Simulation summary

According to r2SCAN with HSE06 band edges, a Li atom occupying a Mg lattice site (Li<sub>Mg</sub>) in monoclinic MgZn<sub>2</sub>Se<sub>3</sub> [Cc] (optimal growth conditions for forming the defect) (remark: further charges may be stable) has a formation energy with Fermi level at valence band top (charge +1) of 1.34 eV, a formation energy with Fermi level at valence band top (charge 0) of 0.93 eV and a formation energy with Fermi level at valence band top (charge -1) of 1.43 eV.

At the r2SCAN with HSE06 band edges level, a native S interstitial (S<sub>i</sub>) in orthorhombic ZnBe<sub>2</sub>S<sub>3</sub> [Fdd2] (optimal growth conditions for forming the defect) shows a formation energy with Fermi level at valence band top (charge +2) of 2.06 eV, a formation energy with Fermi level at valence band top (charge +1) of 2.25 eV, a formation energy with Fermi level at valence band top (charge 0) of 2.93 eV and a formation energy with Fermi level at valence band top (charge -2) of 9.85 eV.